## R-3m Sb2Te2Se(0001) covered by R-3m YOF(0001)
r2SCAN+rVV10 results
work per unit area to separate the interface into two free surfaces: 0.23 J/m²
shortest film–substrate distance: 3.25 Å
interfacial dipole shift: 0.05 eV

## FeCo3Al2 (space group P4/mmm, #123), point defect Cu_Co (8-fold site), substituted fraction x = 1/12
PBEsol+DMFT results
largest lasting magnetic moment of any d shell in the paramagnetic regime: 2.517 μ_B
maximum equal-time d-shell moment: 2.744 μ_B